BeMnRb₂S₄ (Fddd) by r2SCAN+rVV10 shifted to the HSE06 gap -> refractive index at long wavelengths 2.26, electronic permittivity 5.10, refractive index at 589 nm 2.21, birefringence at long wavelengths 0.321, birefringence at 589 nm 1.229, onset of direct absorption at 1 per μm 1.57 eV
α-zirconium diiodide by r2SCAN+rVV10 shifted to the HSE06 gap -> refractive index at long wavelengths 3.42, electronic permittivity 11.7, refractive index at 589 nm 3.05, birefringence at long wavelengths 1.816, birefringence at 589 nm 0.911, onset of direct absorption at 1 per μm 0.85 eV